Calculated properties

[r2SCAN] CuIrS2 (R-3m, rhombohedral): volume of the conventional unit cell (hexagonal axes, 12 atoms) = 221.6 Å³, volume per atom = 18.46 Å³
[r2SCAN] Ba3NSe (Cmcm): cell volume V = 1396 Å³, number of formula units Z = 8
[r2SCAN] GaAl4As5 (I-4m2, tetragonal): unit cell volume = 457.2 Å³, number of formula units Z = 2, volume per atom = 22.86 Å³
[PBEsol] barium hafnium sulfide (BaHfS3) (P3m1, trigonal): unit cell volume (Z = 1) = 122.1 Å³
[r2SCAN] CaAl3Ge (Cm): conventional cell volume (Z = 2) = 204.3 Å³
[r2SCAN] ZrGeSb (P4/nmm, tetragonal): unit cell volume = 127.2 Å³, number of atoms in the cell = 6
[optB86b-vdW] ZrVSn (I4/mmm): unit-cell volume (Z = 4) = 233.2 Å³, volume per atom = 19.43 Å³
[BEEF-vdW] AlIn2B3P3Sb3 (P31m, trigonal): conventional cell volume = 259.1 Å³, number of formula units Z = 1, volume per atom = 21.59 Å³
[PBE+U] Rb2NaMnF6 (I4/mmm, tetragonal): conventional cell volume = 321.0 Å³, number of atoms in the cell = 20
[HSEsol] LiCuS (P4/nmm, tetragonal): conventional cell volume (6 atoms) = 82.14 Å³
[r²SCAN+rVV10] C2I (Pmma, orthorhombic): cell volume (Z = 4) = 231.4 Å³
[HSE06] zincblende cuprous chloride: volume of the conventional unit cell (Z = 4) = 161.6 Å³, volume per atom = 20.20 Å³